First-principles data

stannite Cu2ZnSiTe4 in I-42m, neutral Si vacancy, Si-rich by r2SCAN+rVV10 => unrelaxed formation energy 1.90 eV
Ba$_4$CoRe$_2$O$_{12}$ in R-3m by r2SCAN+U => bulk modulus 108 GPa
Ti$_6$Fe$_7$Al$_{16}$ in Fm-3m by PBEsol+DMFT at 600 K with a fixed double counting, paramagnetic => paramagnet's gap by DMFT 0.0 eV, mass enhancement by DMFT 1.57, electronic heat capacity coefficient γ by DMFT, per formula unit 129.3 mJ/(mol K²), largest instantaneous local moment along one axis by DMFT 1.79 μB, lasting local moment by DMFT 0.62 μB
Cs$_2$TcI$_2$Br$_4$ in I4/mmm by r2SCAN+rVV10 => Neel temperature 32 K, mean field temperature 43 K, Curie Weiss temperature -58 K, magnon bandwidth 8.7 meV, fastest magnon speed 7.0 km/s, slowest magnon speed 4.4 km/s
ZrNi3Si2 in P6/mmm by r2SCAN => magnetisation 0.25 T, spin polarisation at Fermi level 5 %
Ni$_8$Al in I4/mmm, (001) slab, 5.2 Å thick by LDA => calculated band gap 0.00 eV
HfAlSi in Cmcm, (151) surface by r2SCAN => surface energy 1.48 J/m2
In$_2$GaAl$_4$P$_7$ in Imm2, thallium replacing indium (Tl$_\text{In}$), 1/4 substitution by r2SCAN => substitution energy 1.10 eV
BaGa2SiS6 in P1, at 300 K by r2SCAN => lattice thermal conductivity 1.1 W/(m K), isotopically pure lattice thermal conductivity 1.1 W/(m K), lattice thermal conductivity in 100 nm grains 0.86 W/(m K), lattice thermal diffusivity 0.70 mm²/s, isochoric heat capacity 1.56 MJ/(m³ K), heat capacity weighted anharmonic linewidth percent of frequency 2.2
CN2OSe2 in P212121, at 1 GPa by r2SCAN+D3(BJ) => volume 17.1 Å³/atom
amorphous SiO2, H on O's site, mean over sites, Fermi level at the valence band's top, against H2 molecules and O2 molecules by r2SCAN (remark: the same calculation in HSE06 failed its lab check; a learned potential made the glass) => formation energy (charge +1) 2.75 eV, formation energy (charge 0) 6.40 eV, formation energy (charge -1) 10.94 eV
Re2AlGaSi2 in P4mm by PET-OMAD-S (machine-learned potential) => volume 13.5 Å³/atom
Ti$_5$Co$_2$CuC$_5$ in P4/mmm, double counting: fixed, bands: pbesol, kelvin: 600 by PBEsol+DMFT at 600 K with a fixed double counting => magnetic ions' share of the states at the poorer edge of the gap by DMFT, taken as 0 if there is no gap or a wide band sets it 0.00 %
RaCu$_2$O$_4$ in Cmmm by r2SCAN+U => share of the heat-carrying phonons' scattering that is by four-phonon collisions at 300 K by the Boltzmann equation in r2SCAN+U 11.6 %
MnV(PO$_4$)$_2$(OH)$_2$ in P-1 by r2SCAN + SOC => spin magnetisation 0.28 T
Pd$_{14}$CuIn in Amm2 by r2SCAN + SOC => spin magnetisation 0.16 T